First-principles data

formula & symmetry & functional & absorption of a small sphere in water (400 to 700 nm) [μm²/μm³] & absorption of a small sphere in water (700 to 1350 nm) [μm²/μm³] \\
\hline
MgAgAl4 & C2/m & r²SCAN & 5.8 & 1.9 \\
BaSrAg2O4 & I4/mmm & r²SCAN & 27 & 14 \\
orthorhombic La$_3$Ru$_2$Zn$_9$ & Immm, #71 & r²SCAN & 18 & 4.3 \\
rhombohedral Al$_7$Cu$_2$LaY$_2$ & R$\bar{3}$m, #166 & r²SCAN & 12 & 3.8 \\
monoclinic Mg$_3$P$_4$Pd$_7$ & C2/m, #12 & r²SCAN & 20 & 6.7 \\
SrCa8Ir2 & C2/m & r²SCAN & 40 & 8.2 \\
tetragonal Au$_8$BaPt$_4$ & I4/mmm, #139 & r²SCAN & 19 & 5.7 \\
monoclinic PdSb$_2$Sr$_2$ & C2/m, #12 & r2SCAN+rVV10 & 15 & 4.4 \\
tetragonal Ca$_5$GeSi$_2$ & I4/mcm, #140 & r²SCAN & 13 & 2.9 \\
orthorhombic NbPtRhRu & Pmmm, #47 & r²SCAN & 6.5 & 2.6 \\
monoclinic InMg$_8$Zn$_2$ & C2/m, #12 & r²SCAN & 7.2 & 2.0 \\
Th5Sn4 & P63/mcm & r²SCAN & 14 & 4.2 \\
tetragonal SnTe$_3$Y$_4$ & I4/mmm, #139 & r2SCAN+rVV10 & 17 & 14 \\
monoclinic Ag$_3$AuLa$_4$ & Pm, #6 & r²SCAN & 27 & 5.2 \\
cubic Ba$_2$CuMg$_6$Zn & Fm$\bar{3}$m, #225 & r²SCAN & 18 & 4.9 \\
La4RhPtAu2 & P2/m & r²SCAN & 23 & 3.9 \\
tetragonal AgBaSb$_2$ & P4/nmm, #129 & r2SCAN+rVV10 & 24 & 4.4 \\
monoclinic HfN$_4$NbSc$_2$ & P2/m, #10 & r²SCAN & 43 & 4.1 \\
monoclinic Ge$_2$PdTi$_2$ & C2/m, #12 & r²SCAN & 15 & 5.2 \\
tetragonal Al$_4$Au$_4$Pd$_5$ & I4/m, #87 & r²SCAN & 21 & 4.4 \\
orthorhombic Ga$_3$Hf$_2$ & Fdd2, #43 & r²SCAN & 12 & 5.0 \\
tetragonal Al$_2$GePtSr & I4mm, #107 & r²SCAN & 12 & 7.1 \\
Y2Au2GeSi & P-6m2 & r²SCAN & 20 & 5.5 \\
orthorhombic Al$_9$Ca$_2$Ni$_3$ & Cmcm, #63 & r²SCAN & 9.2 & 3.1 \\
YAuZn2Al & Imm2 & r²SCAN & 21 & 4.9 \\
monoclinic AsBa$_6$Cl$_3$Se$_2$ & C2/m, #12 & r2SCAN+rVV10 & 6.6 & 29 \\
monoclinic Ca$_2$Mg$_4$Zn$_3$ & C2/m, #12 & r²SCAN & 15 & 2.9 \\
orthorhombic Ga$_6$Pd$_5$ & Immm, #71 & r²SCAN & 21 & 4.3 \\
orthorhombic AuInPtTe$_3$ & Cmcm, #63 & r2SCAN+rVV10 & 14 & 3.7 \\
tetragonal InPdY$_2$ & P4/mmm, #123 & r²SCAN & 19 & 7.2 \\
tetragonal LaMg$_2$PtSn & I4mm, #107 & r²SCAN & 21 & 4.7 \\
tetragonal Mo$_4$Zr & I4/m, #87 & r²SCAN & 9.8 & 3.6 \\